Ni3Ir2Cu [Fddd] by r²SCAN → DOS at the Fermi level 0.97 per eV per atom
ZnMnSn2O6 [R3], evaluated at temperature T = 600 K by r²SCAN+U → a-axis phonon thermal conductivity κph 3.4 W m-1 K-1, κL,b 3.4 W m-1 K-1, c-axis phonon thermal conductivity kph 2.5 W m-1 K-1
NiP3O9 [Pccn] by r²SCAN+U → largest magnetic moment from the spin density integrated over an atomic sphere 1.15 μ_B, average spin splitting within 1 eV below the valence band maximum 0.016 eV, mean spin-splitting energy over the first 1 eV of the unoccupied bands 0.13 eV, total energy of the lowest non-AM ordering minus that of the lowest AM ordering 2.1 meV per magnetic atom
MgCu4Sb [F-43m] by r²SCAN → volume per atom 14.6 Å³ per atom